[HSE06] As1 Cd4 I1 Se2 (No. 40): volume of the unit cell = 1005 Å³, number of formula units Z = 4, volume per atom = 31.40 Å³
[LDA] Na5Pb2O6 (P-31m): volume of the unit cell (Z = 1) = 201.0 Å³
[rigid-ion Morse (force field)] Mg3Al2O6 (R3m): volume of the unit cell (hexagonal axes) = 345.6 Å³, number of atoms in the cell = 33, volume per atom = 10.47 Å³
[r²SCAN] InGa2AlO6 (Cm): volume of the unit cell = 221.2 Å³, number of formula units Z = 2
[SevenNet-l3i5 (machine-learned potential)] Cu2RhPt (I4/mmm) (remark: doubtful: it relaxed to a cell whose proportions differ from the given one's by over 8%): volume of the unit cell (Z = 2) = 107.8 Å³, volume per atom = 13.48 Å³
[r²SCAN+rVV10] RbMnTe2 (I-4m2): volume of the unit cell = 275.9 Å³, number of formula units Z = 2
[r²SCAN] Mo3 Ti1 (No. 225): volume of the unit cell = 249.7 Å³, number of atoms in the cell = 16
[r²SCAN+D3(BJ)+SOC] TaNb2Au6In3 (Cmmm): volume of the unit cell = 433.6 Å³, number of formula units Z = 2
[HISS] Co1 Cu1 Zr4 (No. 65): volume of the unit cell = 225.3 Å³, number of formula units Z = 2, volume per atom = 18.78 Å³
[r²SCAN] Ag3 Al1 (No. 187): volume of the unit cell = 67.01 Å³, number of formula units Z = 1
[r²SCAN+U] Co1 O3 Tm1 (No. 62): volume of the unit cell (20 atoms) = 198.8 Å³, volume per atom = 9.940 Å³
[r²SCAN] In2 Nb4 O11 (No. 167): volume of the unit cell (hexagonal axes) = 1289 Å³, number of atoms in the cell = 102